{"compound": "fergusonite yttrium tantalate", "space_group": "C2/c", "system": "Oᵢ defect", "method": "r2SCAN with HSE06 band edges", "number of unpaired spins in charge state +2": 0.00, "number of unpaired spins in charge state +1": 1, "number of unpaired spins in charge state 0": 0.00, "number of unpaired spins in charge state -2": 0.00}
{"compound": "CaLa₂YRh", "space_group": "P4/mmm", "method": "r2SCAN", "n(La 5d) per atom summed over filled states": 2.3, "band center ε_5d − EF of occupied La states [eV]": -1.57, "n(La 4f) per atom summed over filled states": 0.2, "band center ε_4f − EF of occupied La states [eV]": -1.85, "n(Y 4d) per atom summed over filled states": 1.7, "band center ε_4d − EF of occupied Y states [eV]": -1.44}
{"compound": "Sr₄Ca₄CuCo₇O₂₄", "space_group": "Cm", "method": "r2SCAN+U", "Fermi-level DOS projected onto Sr 4d orbitals (per eV per Sr atom)": 0.008, "Fermi-level DOS projected onto Ca 3d orbitals (per eV per Ca atom)": 0.010, "Fermi-level DOS projected onto Cu 3d orbitals (per eV per Cu atom)": 0.54, "Fermi-level DOS projected onto Co 3d orbitals (per eV per Co atom)": 0.12, "Fermi-level DOS projected onto O 2p orbitals (per eV per O atom)": 0.22}
{"compound": "OsRh₃Be₁₆Al₄", "space_group": "P3m1", "method": "phonons alone in r2SCAN, at 300 K", "electron MFP at 300 K from r²SCAN [nm]": 18.0}
{"compound": "AcHICl", "space_group": "R3m", "method": "HSE06", "calculated band gap of the monolayer [eV]": 5.01}
{"compound": "BeS", "space_group": "P-3m1", "system": "-3% biaxial strain in the (0001) plane, other dimensions held", "method": "rVV10", "lowest optical-branch frequency at the BZ center (negative for an imaginary mode) [1/cm]": 163.8}
{"compound": "Na₂AgBi", "space_group": "Cmcm", "method": "r2SCAN", "volume per atom [Å^3/atom]": 27}
{"compound": "Cs2YPuS4", "space_group": "P2/m", "method": "r2SCAN+rVV10", "local magnetic moment on Pu [μ_B]": 4.73}
{"compound": "Na₂MgSiO₄", "space_group": "Pc", "method": "r2SCAN", "maximum thickness-shear-mode (TSM) coupling coefficient k² [%]": 17.9, "largest effective transverse piezoelectric coefficient of a clamped film [C/m2]": 0.89, "maximum energy harvesting figure of merit [GPa]": 14.0}
{"compound": "Fe₂NiPt", "space_group": "P4/mmm", "method": "r2SCAN", "modulus of rigidity [GPa]": 83.5, "Young's modulus E [GPa]": 220, "Poisson's ratio (μ)": 0.32, "density ρ [g/cm^3]": 12, "hydrostatic bulk modulus [GPa]": 200, "universal anisotropy index A^U": 1.2}
{"compound": "Mg₂Ga₂Se₂S₃", "space_group": "P3̄m1", "system": "at a temperature of 600 K", "method": "r2SCAN+rVV10", "κ_lat [W/mK]": 3.6, "isotopically pure lattice thermal conductivity [W/mK]": 3.7, "lattice thermal conductivity including grain-boundary scattering (100 nm grains) [W/mK]": 2.8, "phononic thermal diffusivity [mm²/s]": 1.9, "ρc_v [MJ/(m³ K)]": 1.90, "mode-heat-capacity-weighted average anharmonic linewidth as a percentage of frequency": 4.2}
{"compound": "Mg₄Te₃S", "space_group": "Pmn2₁", "system": "N_S defect, growth conditions most conducive to defect formation", "method": "r2SCAN+rVV10 with HSE06 band edges", "remark": "further charges may be stable", "formation energy at the VBM for charge state 0 [eV]": 1.61, "formation energy at the VBM for charge state -1 [eV]": 2.38}
{"compound": "Ba₀.₅Pb₀.₅TiO₃/PbSnO₃ heterojunction (substrate: PbSnO₃(001))", "method": "a dielectric-dependent hybrid + SOC", "band offset VBM(first layer) − VBM(second layer) [eV]": 0.041, "calculated bandgap of the first layer [eV]": 2.653, "calculated bandgap of the second layer [eV]": 3.003}
{"compound": "SrNiO₃ (strontium nickelate)", "space_group": "P6₃mc", "system": "Sr 3d5/2 photoelectron line", "method": "HSE06", "electron binding energy with the valence band edge Ev taken as zero [eV]": 129.70}
{"compound": "CuMnSe₂(213)", "space_group": "I4̄2d", "method": "r2SCAN", "surface energy γ [J/m²]": 0.5}
{"compound": "V₂Co₉Ga", "space_group": "P4/mmm", "method": "r2SCAN", "local magnetic moment on V [μ_B]": -1.18, "local magnetic moment on Ga [μ_B]": -0.07}
{"compound": "K2CdBe2S4", "space_group": "C2/m", "method": "r2SCAN shifted to the HSE06 gap", "static refractive index n(0)": 2.10, "optical dielectric constant": 4.43, "refractive index at 589 nm": 2.18, "static electronic birefringence": 0.092, "refractive-index anisotropy at 589 nm": 0.109, "reciprocal dispersive power": 22}
{"compound": "Sr2ZrSnSi2O10", "space_group": "P21/c", "method": "HSE06", "volume per atom [Å^3/atom]": 13}
{"compound": "Ge₂AsTe₃", "space_group": "Immm", "method": "r2SCAN+rVV10", "unscreened plasma frequency [eV]": 6.23, "rms Fermi velocity ⟨v_F²⟩^(1/2) [×10⁵ m/s]": 8.90, "resistivity–mean free path product (ρλ) [×10⁻¹⁶ Ω m²]": 12.5, "smallest principal plasma frequency [eV]": 5.89, "maximum plasma energy ħω_p [eV]": 6.66, "ρ0λ along the best axis [×10⁻¹⁶ Ω m²]": 10.4}
{"compound": "Fm-3m Cu(100) on Pbca PdSe2(001)", "method": "r2SCAN+rVV10 with HSE06 band edges", "remark": "this method failed a lab check: a barrier's change between two metals on one substrate", "hole injection barrier [eV]": 0.34}
{"compound": "Cu₃InO₆", "space_group": "Cmmm", "method": "DFT (HSE06)", "HSE06 generalized Kohn–Sham gap underlying the G₀W₀ calculation [eV]": 1.84}
{"compound": "Mn6Te5S", "space_group": "R3", "system": "+1.6% uniaxial strain along [11-20]", "method": "HISS", "magnetization M [Bohr magnetons per atom]": 0.0}
{"compound": "LaNiRhIn₂", "space_group": "P4/nmm", "method": "r2SCAN", "bulk modulus K [GPa]": 97}
{"compound": "VTe₂ (vanadium ditelluride)", "space_group": "C2/m", "method": "r2SCAN+rVV10", "unscreened plasma frequency [eV]": 2.76, "rms Fermi velocity ⟨v_F²⟩^(1/2) [×10⁵ m/s]": 3.99, "resistivity–mean free path product (ρλ) [×10⁻¹⁶ Ω m²]": 30.5, "smallest principal plasma frequency [eV]": 2.03, "maximum plasma energy ħω_p [eV]": 3.31, "ρ0λ along the best axis [×10⁻¹⁶ Ω m²]": 21.6}
{"compound": "CaAu5In", "space_group": "I-4m2", "method": "r2SCAN", "elastic stiffness C11 [GPa]": 137, "elastic stiffness C12 [GPa]": 91.6, "elastic stiffness C13 [GPa]": 81.7, "elastic stiffness C33 [GPa]": 178, "elastic stiffness C44 [GPa]": 9.5, "elastic stiffness C66 [GPa]": 29.0}
{"compound": "Mg₈PdSn₂", "space_group": "Immm", "method": "r2SCAN", "L*": 88, "a* value": -1, "colour coordinate b*": -1, "CIELAB chroma C*": 2}
{"compound": "ThCrB₄", "space_group": "Pbam", "method": "r2SCAN", "elastic stiffness C44 [GPa]": 209, "elastic stiffness C55 [GPa]": 212, "elastic stiffness C66 [GPa]": 198}
{"compound": "TaW₂Si₆(103)", "space_group": "I4/mmm", "method": "r2SCAN", "vacuum work function [eV]": 5.1}
{"compound": "MnFeSbO6", "space_group": "P42nm", "method": "r2SCAN+U", "hole effective mass mh* in the (001) plane [m0]": 1.6, "mh* along c [m0]": 2.0}
{"compound": "YAl₃N₄", "space_group": "Cm", "system": "Niᵢ defect, growth conditions most conducive to defect formation", "method": "r2SCAN with HSE06 band edges", "remark": "further charges may be stable", "formation energy with the Fermi level at midgap [eV]": 1.92}
{"compound": "C₄H₄Cl₂HgN₂O", "space_group": "P2₁/c", "method": "optB86b-vdW", "calculated Eg^dir [eV]": 3.116}
{"compound": "Ag2AuSF2", "space_group": "C2/c", "method": "SevenNet-0 (machine-learned potential)", "remark": "doubtful: it relaxed to a cell whose proportions differ from the given one's by over 8%", "maximum phonon frequency at Γ (simulation cell) [1/cm]": 257.3, "mixing energy relative to Ag₃SF₂ and Au₃SF₂ in the Immm structure [meV per atom]": -27.27}